Simulation summary

We ran r²SCAN on orthorhombic LaNiAg in Pnma and found that its conventional cell volume (Z = 4) is 248.2 Å³ and its volume per atom is 20.68 Å³.
We ran r²SCAN on orthorhombic Cu(OH)F in P2₁2₁2₁ and found that its conventional cell volume (Z = 4) is 137.8 Å³.
When Ba2Sc2Ag2SeS5 in Cm is calculated with PBEsol, the conventional cell volume (24 atoms) is 541.8 Å³.
When rhombohedral TlNbO₃ in R3m is calculated with r²SCAN, the conventional cell volume (hexagonal axes) is 207.9 Å³ and the number of formula units Z is 3.
We ran r²SCAN on rhombohedral Pt₃Ni₄ in R3 and found that its conventional cell volume (hexagonal axes) is 270.0 Å³ and its number of atoms in the cell is 21.
When tetragonal CaAg₆Ga₂ in P4/mmm is calculated with r2SCAN-L, the conventional cell volume (Z = 1) is 172.8 Å³.
When trigonal SnSiGe₂ in P3m1 is calculated with PBEsol, the conventional cell volume is 99.08 Å³ and the number of formula units Z is 1.
We ran r²SCAN on cubic HfZr₃N₄ in Pm3̄m and found that its conventional cell volume is 95.52 Å³ and its number of formula units Z is 1.